- IrPt5Pd4Si5 (C2), close pair: OFR2 (remark: doubtful: it includes the strain energy of another functional's geometry) E(pair) − E(isolated defects) -0.070 eV